PBEsol gives Hf2Zr3Cu (P4/mmm) a volume of 20.2 Å³/atom. HSE06 predicts that Li2TeF6(10-11) surface (P-31m) (9.6-Å-thick slab) (remark: doubtful: it includes the strain energy of another functional's geometry) has a surface energy of 0.11 J/m2. r2SCAN predicts that Ba2Ag4AuGa3 (P-4m2) has a colour CIELAB (L*) of 84, a colour CIELAB (a*) of -1, a colour CIELAB (b*) of 2 and a colour CIELAB (C*) of 2. r2SCAN0 predicts that P-phase sodium niobate (Pbcm) has an energy of formation of -2.77 eV/atom. As measured, NaNbO3 (Pbcm) has a formation enthalpy of -1315.9 kJ/mol, or -2.7277 eV/atom (298 K). BEEF-vdW predicts that a nanosheet of DySI (Pmmn) (layer number N = 1) (remark: not the ground state) has a surface ionization energy of 6.66 eV. r2SCAN gives Yb4Rh7Sb6 (Im-3m) a nearest neighbours (Rh–Sb) of 2.69 Å and a nearest neighbours (Yb–Rh) of 3.08 Å. r2SCAN predicts that K2Np3TiO12 (R-3m) has a nearest neighbours (Ti–O) of 1.95 Å, a nearest neighbours (Np–O) of 1.97 Å and a nearest neighbours (K–O) of 3.20 Å. r2SCAN gives Pd2ZnAl (Fm-3m) a permittivity at 633 nm (ε1) of -9.0 and a permittivity at 633 nm (ε2) of 3.2. r2SCAN predicts that V2Ga (Pnma) has a plasma frequency of 3.17 eV, a rms Fermi velocity of 3.16 ×10⁵ m/s, a resistivity times mean free path of 16.4 ×10⁻¹⁶ Ω m², a lowest plasma frequency of 2.31 eV, a highest plasma frequency of 3.85 eV and a resistivity times mean free path along best axis of 11.1 ×10⁻¹⁶ Ω m². r2SCAN gives Mg2ZrSn (P4/mmm) a mean interband ε2 from 800 to 2500 nm of 21. r2SCAN predicts that MnPd2Pt (P4/mmm) has a net moment of 0.00 μB/atom. r2SCAN predicts that K2SbB3O8 (P21/c) has a bulk modulus of 58 GPa. MS-PBEl predicts that Hf2Nb2VN5 (P3m1) has a volume of 10.8 Å³/atom. r2SCAN+U gives LaFe2SnO6 (P1) an isochoric specific heat at 298 K of 0.428 J/(g K). r2SCAN predicts that Mg9InSn2 (P4/mmm) has a plasma frequency of 6.43 eV, a rms Fermi velocity of 10.2 ×10⁵ m/s, a resistivity times mean free path of 12.7 ×10⁻¹⁶ Ω m², a lowest plasma frequency of 6.09 eV, a highest plasma frequency of 6.60 eV and a resistivity times mean free path along best axis of 12.1 ×10⁻¹⁶ Ω m². r2SCAN with spin–orbit coupling predicts that CrFeRu2 (P4/mmm) has a spin magnetisation of 0.18 T.